DFT results

CdPdTe (F-43m)
functional: DFT-PBE
unit cell volume: 279.8 Å³
number of formula units Z: 4
volume per atom: 23.32 Å³

CdF6Hf (Fm-3m)
functional: DFT-PBEsol
cell volume: 599.2 Å³
number of atoms in the cell: 32

K2S3 (Cmc21)
functional: r²SCAN+rVV10
volume of the conventional unit cell: 527.0 Å³
number of formula units Z: 4

Cu3AsSe3S (Cm)
functional: DFT (r2SCAN)
cell volume V (16 atoms): 328.6 Å³

Ba3FeTiN4 (P21/m)
functional: DFT (r2SCAN)
conventional cell volume (Z = 2): 364.0 Å³
volume per atom: 20.22 Å³

LaSr5 (P4/mmm)
functional: DFT-PBEsol
unit cell volume (Z = 1): 288.6 Å³

Cd2MgO3 (Cc)
functional: DFT-PBEsol
volume of the conventional unit cell: 348.8 Å³
number of atoms in the cell: 24

Sc2NiIn (P4/mmm)
functional: hybrid DFT (HSE06)
conventional cell volume: 76.55 Å³
number of atoms in the cell: 4
volume per atom: 19.14 Å³

V3BO6 (Pnma)
functional: r²SCAN+U
cell volume (Z = 4): 386.4 Å³

AsPSn2 (R3m)
functional: DFT-PBEsol
cell volume V (hexagonal axes): 373.8 Å³
number of formula units Z: 3

Cd5O6Sr (C2/m)
functional: hybrid DFT (HSE06)
volume of the conventional unit cell (24 atoms): 326.7 Å³

elemental tantalum (R-3m)
functional: SevenNet-0 (machine-learned potential)
unit cell volume (hexagonal axes, 9 atoms): 169.1 Å³